DFT results

- TiNiRhSn (I-4m2): DFT-r2SCAN volume of the conventional unit cell (8 atoms) 119.5 Å³, volume per atom 14.94 Å³
- NbWS5 (No. 11): r2SCAN+rVV10 unit cell volume (14 atoms) 268.8 Å³, volume per atom 19.20 Å³